When the point defect Mo_i in scheelite-type strontium molybdate in I41/a, no. 88 is calculated with HSE, the (2+/+) level relative to the valence band maximum is 2.99 eV, the (2+/+) level's depth below the conduction band minimum is 2.26 eV, the (+/0) level relative to the valence band maximum is 3.97 eV and the (+/0) level's depth below the conduction band minimum is 1.27 eV.

We ran HSE on As on Ge's site next to a vacancy of Ge in rutile GeO2 in P42/mnm (remark: As_Ge–v_Ge can rearrange into a lower defect) and found that its metastable (-/2-) level relative to the valence band maximum is 1.40 eV and its metastable (-/2-) level's depth below the conduction band minimum is 2.33 eV.

When conduction electrons in CdGaPS in R3m, no. 160 is calculated with r2SCAN+SOC, the Seebeck coefficient α for a doping density of 1e+18/cm³ at 300 K is -235 uV/K, the Seebeck coefficient α for a doping density of 1e+19/cm³ at 300 K is -83 uV/K and the Seebeck coefficient α for a doping density of 1e+20/cm³ at 300 K is -26 uV/K.

When Ir3AuZn4 in I4/mmm, no. 139 is calculated with r²SCAN, the electronic DOS at the Fermi energy is 0.35 per eV per atom.

When YZrCo2Al in Imm2, no. 44 is calculated with r²SCAN, the elastic constant C44 is 29.1 GPa, the elastic constant C55 is 50.9 GPa and the elastic constant C66 is 56.5 GPa.

We ran r²SCAN on Mo2S3 on GaN(0001) and found that its interfacial energy is 1.61 J m⁻².

When AlAs0.3125P0.6875/Al0.4375Ga0.5625As on Al0.4375Ga0.5625As(001) is calculated with HSE06+SOC, the conduction band offset (Al0.4375Ga0.5625As relative to AlAs0.3125P0.6875) is 0.577 eV, the valence band offset (AlAs0.3125P0.6875 relative to Al0.4375Ga0.5625As) is -0.537 eV, the calculated Eg(AlAs0.3125P0.6875) is 1.870 eV and the calculated Eg(Al0.4375Ga0.5625As) is 1.910 eV.

When LaAs2P in Pm, no. 6 (at 600 K) is calculated with r²SCAN, the wavenumber below which vibrational modes carry 50% of the heat current is 58 1/cm and the wavenumber below which vibrational modes carry 90% of the heat current is 117 1/cm.

When hole carriers in SrSnSiO5 in C2/c, no. 15 is calculated with HSE06+SOC, the Seebeck coefficient α for a doping density of 1e+18/cm³ at 900 K is 774 uV/K, the Seebeck coefficient α for a doping density of 1e+19/cm³ at 900 K is 575 uV/K, the Seebeck coefficient α for a doping density of 1e+20/cm³ at 900 K is 377 uV/K and the Seebeck coefficient α for a doping density of 1e+21/cm³ at 900 K is 178 uV/K.

When CoPdMnNi in P3m1, no. 156 (3 + 3 superlattice) is calculated with GGA-PBEsol (remark: doubtful), the net magnetization is 0.58 Bohr magnetons per atom.

We ran r²SCAN on Pt5InBi in P4/mmm, no. 123 and found that its electronic DOS at the Fermi energy is 0.32 per eV per atom.

We ran r²SCAN on KV2SbO8 in Pnma, no. 62 (remark: without LO-TO splitting) and found that its highest Γ-point phonon frequency is 1052 1/cm.

We ran r2SCAN+rVV10 on Rb5KI6 in C2/m, no. 12 and found that its electron band mass is 0.34 m₀.

When Y on Ca's site in LiCaYBr6 in P-31c is calculated with r2SCAN+rVV10 with HSE06 band edges (remark: further charges may be stable), the number of unpaired spins in charge state +1 is 0.00 and the number of unpaired spins in charge state 0 is 1.

We ran r²SCAN on FeCo2B in Pnma, no. 62 (at 300 K) (remark: metallic, and in good metals electrons carry most of the heat; the lattice part leaves out scattering by electrons, so may be too high) and found that its κL ∥ a (within one 100 nm grain) is 7.1 W/(m K), its lattice thermal conductivity along the b axis within a single 100 nm grain is 8.2 W/(m K) and its intragrain lattice thermal conductivity along c for a grain size of 100 nm is 6.2 W/(m K).

We ran r2SCAN+rVV10 on Sc3Bi2Te in C2/m, no. 12 and found that its mean atomic volume is 26.3 Å^3/atom.

We ran r²SCAN on CrZn2Al8 in C2/m, no. 12 and found that its absolute value of eQV_zz/h at the zinc nucleus is 2.12 MHz and its highest-frequency Zn NQR line is 0.586 MHz.

When TbAsSe in Pnma, no. 62 is calculated with r²SCAN (remark: metallic, and in good metals electrons carry most of the heat), the K/G is 1.51, the P-wave velocity VP is 4.44 km s⁻¹, the transverse sound velocity is 2.64 km s⁻¹, the average sound speed v_avg is 2.92 km s⁻¹, the Debye temperature is 308 K and the glass limit of κ_lat is 0.68 W/(m K).

When Pt2Ag4Au3 in P-1 is calculated with r²SCAN, the real dielectric function ε1(633 nm) is -8.6 and the imaginary relative permittivity (2nk) at 633 nm is 15.

When SrCo2SbN in Cmcm is calculated with r²SCAN, the elastic constant C44 is 45.4 GPa, the elastic constant C55 is 61.3 GPa and the elastic constant C66 is 42.6 GPa.

When tetragonal AgLaOS(102)/rock-salt MgO(100) is calculated with r2SCAN+rVV10, the interfacial work of separation is 0.841 J m⁻², the shortest nearest-neighbor distance across the interface is 2.07 Å and the interfacial dipole is 0.628 eV.

When the point defect Va_Se in germanium diselenide (GeSe2) in Fdd2, no. 43 (site 16b at 0.05 0.07 0.21) is calculated with r2SCAN+rVV10 with HSE06 band edges (remark: further charges may be stable; From another starting structure this defect rearranged the whole cell, so a lower form exists, its energies are upper limits, and its levels may be wrong), the number of unpaired spins in charge state +2 is 0.00, the number of unpaired spins in charge state 0 is 0.00, the number of unpaired spins in charge state -1 is 1 and the number of unpaired spins in charge state -2 is 0.00.

When Mg vacancy in MgCN2 in P63/mmc is calculated with r2SCAN with HSE06 band edges (remark: further charges may be stable), the PL band width W(300 K) for electron capture by the -1 state is 0.59 eV.

We ran r2SCAN+rVV10 on Ag4Te3 in Fd-3m, no. 227 and found that its partial DOS of Ag 4d states at EF per eV and Ag atom is 0.068, its partial DOS of Te 5s states at EF per eV and Te atom is 0.006 and its partial DOS of Te 5p states at EF per eV and Te atom is 0.31.

When hole carriers in zinc hexafluorostannate (ZnSnF6) in R-3, no. 148 is calculated with r2SCAN+SOC, the (S²σ/τ)_max at T = 300 K is 32 ×10¹⁰ W/(m K² s), the (S²σ/τ)_max at T = 600 K is 37 ×10¹⁰ W/(m K² s) and the (S²σ/τ)_max at T = 900 K is 33 ×10¹⁰ W/(m K² s).

We ran r2SCAN with HSE06 band edges on interstitial H in ZrRhSb in F-43m (in the growth that favours it most) and found that its defect formation energy E^f for a mid-gap Fermi level is 1.68 eV.

When Sr2AuGa2 in C2/m, no. 12 is calculated with r²SCAN, the rigidity modulus is 17.2 GPa, the Young modulus is 45.1 GPa, the ν is 0.31, the mass density is 6.15 g cm⁻³, the bulk modulus under hydrostatic loading is 36.8 GPa and the universal anisotropy index A^U is 1.4.

When C30H8F10N4 in P-1, no. 2 is calculated with r2SCAN+rVV10, the mn* at 4° to the bc-plane normal is 2.0 m₀ and the b-axis electron effective mass is 5.1 m₀.

When the point defect Cd_Sn in BeCdSn2As4 in I-4, no. 82 (site 2b at 0 0 0.5, in the growth that favours it most) is calculated with r2SCAN+rVV10 with HSE06 band edges (remark: further charges may be stable), the defect formation energy at the valence band maximum (q = -1) is 1.34 eV and the defect formation energy at the valence band maximum (q = -2) is 1.48 eV.

When InNbS2 in P63/mmc, no. 194 is calculated with r²SCAN, the reflectance dip wavelength is 670 nm and the reflectivity at the dip wavelength is 36 %.

When LaZrTaO6 in P42nm, no. 102 is calculated with GGA-PBEsol, the lowest Γ-point phonon frequency excluding acoustic modes (imaginary reported as negative) is -42.39 1/cm, the ε∞ (isotropic average) is 5.074, the directionally averaged long-wavelength refractive index is 2.252 and the extraordinary minus ordinary refractive index is 0.061.

We ran OFR2 on LaPdGe2Si in I4mm, no. 107 and found that its density of states within about 0.2 eV of the Fermi energy is 0.259 states/eV per atom.